First-principles data

crystal; symmetry; case; method; remark; result
HgInAsSe; R3m; Ti substituting for In, 1 in 7; vdW-DF2; doubtful; "net spin moment of the cell 0.004 μB; largest spin moment on one atom 0.001 μB"
ReMo₃S₄Se₂Te₂; P3m1, #156; -; TASK; -; density of states within about 0.4 eV of the Fermi level 0.266 states/eV per atom
RbO(001) with a NaBr(110) overlayer; -; -; r2SCAN+rVV10; -; "work of separation 0.206 J/m²; shortest distance across 3.66 Å; interface dipole 0.702 eV"
Bi2(SeO3)3; P21/c; N on O's site, site 4e at 0.49 0.03 0.3; r2SCAN with HSE06 band edges; -; "unpaired electrons (charge +1) 2; unpaired electrons (charge 0) 1; unpaired electrons (charge -1) 0.00"